## TiTaC$_{2}$ (P4/mmm, No. 123)
r2SCAN results
bulk resistivity at room temperature: 15.4 μΩ-cm

## epsilon-titanium(II) hydride (I4/mmm, No. 139), at 6 GPa
AM05 results
DOS near E$_{F}$ (about ±0.2 eV): 0.331 states/eV per atom

## Ti2Mo (P-3m1), on the lattice of W2Mo
PBEsol results
in-plane ρλ product: 9.661 10⁻¹⁶ Ω m²
c-axis resistivity–mean free path product: 5.139 10⁻¹⁶ Ω m²

## vanadia (Pnma, No. 62)
r2SCAN+rVV10 results
low-frequency dielectric constant: 14.8
measured: V2O5 (Pmmn): static permittivity 13.84